First-principles data

At the r2SCAN meta-GGA level, a (10-11) slab of As1 Ti1 (space group P6_3/mmc) shows a γ_surf of 1.3 J m-2.